{"formula": "Zn2GeO4", "sg": "P4122", "xc": "r2SCAN", "unit-cell volume (Z = 4) [Å³]": 290.9}
{"formula": "ZnSnPSb", "sg": "#25", "xc": "PBEsol", "cell volume (4 atoms) [Å³]": 105.7, "volume per atom [Å³]": 26.42}
{"formula": "Eu₂Fe₂CoGe₅", "sg": "#72", "xc": "PBE+U", "cell volume [Å³]": 704.8, "number of atoms in the cell": 40, "volume per atom [Å³]": 17.62}
{"formula": "Be₆Mn₈Si₆O₂₄SeS", "sg": "#195", "xc": "HSE06", "remark": "not the ground state", "volume of the conventional unit cell [Å³]": 575.9, "number of formula units Z": 1, "volume per atom [Å³]": 12.52}
{"formula": "ScYN2", "sg": "P4/mmm", "xc": "PBE", "volume of the unit cell (Z = 1) [Å³]": 52.95, "volume per atom [Å³]": 13.24}
{"formula": "CrUI₆", "sg": "#12", "xc": "r²SCAN+U+rVV10", "unit cell volume [Å³]": 649.4, "number of atoms in the cell": 16}
{"formula": "Ag₃AuIn₈", "sg": "#87", "xc": "r2SCAN", "conventional cell volume (48 atoms) [Å³]": 1078, "volume per atom [Å³]": 22.45}
{"formula": "Sr₆Y₂NiPt", "sg": "#38", "xc": "r2SCAN", "unit-cell volume [Å³]": 811.8, "number of formula units Z": 2, "volume per atom [Å³]": 40.59}
{"formula": "NaBe₂AlO₄", "sg": "#164", "xc": "r2SCAN", "unit cell volume (Z = 1) [Å³]": 65.20, "volume per atom [Å³]": 8.150}
{"formula": "SrCa₂Ir", "sg": "#63", "xc": "r2SCAN", "volume of the unit cell (16 atoms) [Å³]": 498.2}
{"formula": "Mo₄Mn₅CrCo₂", "sg": "#12", "xc": "SevenNet-l3i5 (machine-learned potential)", "unit-cell volume (Z = 2) [Å³]": 299.5}
{"formula": "Ca₂SnAsS₆O₂₄", "sg": "#146", "xc": "r²SCANh", "conventional cell volume (hexagonal axes, 204 atoms) [Å³]": 2907, "volume per atom [Å³]": 14.25}
{"formula": "Lu₂SiSe", "sg": "#123", "xc": "MS-B86bl", "cell volume V (4 atoms) [Å³]": 90.32}
{"formula": "In₃PAs₂", "sg": "#6", "xc": "optPBE-vdW", "unit cell volume (12 atoms) [Å³]": 347.4}
{"formula": "HfRu₃", "sg": "#221", "xc": "PET-OMat-S (machine-learned potential)", "unit cell volume [Å³]": 61.38, "number of atoms in the cell": 4, "volume per atom [Å³]": 15.35}
{"formula": "HgZn₃Te₄", "sg": "#38", "xc": "LDA", "cell volume [Å³]": 452.1, "number of formula units Z": 2, "volume per atom [Å³]": 28.26}
{"formula": "hexagonal cadmium telluride", "xc": "PBE", "unit cell volume [Å³]": 143.4, "number of formula units Z": 2}
{"formula": "HfZrN₂Se", "sg": "#164", "xc": "r2SCAN", "unit cell volume (20 atoms) [Å³]": 302.4}
{"formula": "BaPdAuBi₂", "sg": "#11", "xc": "r²SCAN+rVV10", "volume of the conventional unit cell (Z = 2) [Å³]": 273.2}
{"formula": "Rb₂KAg₃Sb₂", "sg": "#166", "xc": "r2SCAN", "cell volume V (hexagonal axes, 24 atoms) [Å³]": 801.5, "volume per atom [Å³]": 33.40}
{"formula": "SrAuSi3", "sg": "I4mm", "xc": "PBE", "cell volume V [Å³]": 197.1, "number of atoms in the cell": 10}
{"formula": "LaV₂BiO₆", "sg": "#155", "xc": "PBEsol", "conventional cell volume (hexagonal axes, Z = 3) [Å³]": 349.5, "volume per atom [Å³]": 11.65}
{"formula": "HfTaNbWSi₂", "sg": "#8", "xc": "PET-MAD-S 1.6 (machine-learned potential)", "unit cell volume [Å³]": 193.6, "number of atoms in the cell": 12}
{"formula": "TiS2", "sg": "P-3m1", "xc": "GFN1-xTB (tight binding)", "remark": "doubtful: it relaxed to a cell whose proportions differ from the given one's by over 8%", "cell volume [Å³]": 51.94, "number of formula units Z": 1}